First-principles data

r2SCAN+rVV10 run on NaHgSb (P6₃mc, No. 186) finished: unit-cell volume (6 atoms) = 153.7 Å³
GGA-PBEsol run on Si₂SeS₃ (C2, No. 5) finished: unit cell volume (12 atoms) = 271.7 Å³
MACE-MPA-0 (machine-learned potential) run on Sr₃MnN₃ (Cmcm, No. 63) finished: unit-cell volume (28 atoms) = 505.6 Å³
revPBE+D3 run on Ti4Ni2O (Fd-3m) finished: conventional cell volume = 1375 Å³, number of formula units Z = 16, volume per atom = 12.28 Å³